Calculated properties

r2SCAN gives monoclinic Na2CeCu2Se4 (sodium cerium copper selenide) (C2/m) a V_zz at the Na nucleus of 0.39 ×10²¹ V/m², an EFG asymmetry (Na) of 0.35, a magnitude of e²qQ/h at the Na site of 0.993 MHz, a Na NQR frequency ν_NQR (highest line) of 0.507 MHz, a V_zz at the Cu nucleus of 1.33 ×10²¹ V/m² and an EFG asymmetry (Cu) of 0.62.

r2SCAN predicts that orthorhombic YRhBi intermetallic (Pnma) has a V_zz at the Y nucleus of -2.17 ×10²¹ V/m², an EFG asymmetry (Y) of 0.34, a V_zz at the Rh nucleus of 3.42 ×10²¹ V/m², an EFG asymmetry (Rh) of 0.57, a V_zz at the Bi nucleus of 20.5 ×10²¹ V/m² and an EFG asymmetry (Bi) of 0.16.

r2SCAN predicts that tetragonal LiRh2Si2 (lithium rhodium silicide) (P4/mbm) has a V_zz at the Si nucleus of -2.64 ×10²¹ V/m² and an EFG asymmetry (Si) of 0.59.

r2SCAN predicts that Rb2YTe3O12 (R-3m) has a V_zz at the Te nucleus of -24.6 ×10²¹ V/m² and an EFG asymmetry (Te) of 0.22.

r2SCAN+rVV10 predicts that orthorhombic Ac2OTe2 (Ibam) has a V_zz at the Te nucleus of 7.89 ×10²¹ V/m² and an EFG asymmetry (Te) of 0.07.

r2SCAN+rVV10 gives monoclinic C6H5ClN2O (P21/c) a V_zz at the O nucleus of -14.1 ×10²¹ V/m², an EFG asymmetry (O) of 0.39, a magnitude of e²qQ/h at the O site of 8.71 MHz, an O NQR frequency ν_NQR (highest line) of 2.54 MHz, a V_zz at the Cl nucleus of 35.0 ×10²¹ V/m² and an EFG asymmetry (Cl) of 0.16.

r2SCAN+rVV10 gives Ba2Pt4SnBi3 (P-4m2) a V_zz at the Ba nucleus of 1.20 ×10²¹ V/m², an EFG asymmetry (Ba) of 0.74, a magnitude of e²qQ/h at the Ba site of 6.85 MHz, a Ba NQR frequency ν_NQR (highest line) of 3.72 MHz, a V_zz at the Sn nucleus of -11.1 ×10²¹ V/m² and an EFG asymmetry (Sn) of 0.00.

r2SCAN predicts that Ba2Ca2Zn (I4/mmm) has a V_zz at the Zn nucleus of 0.93 ×10²¹ V/m², an EFG asymmetry (Zn) of 0.00, a magnitude of e²qQ/h at the Zn site of 2.76 MHz and a Zn NQR frequency ν_NQR (highest line) of 0.827 MHz.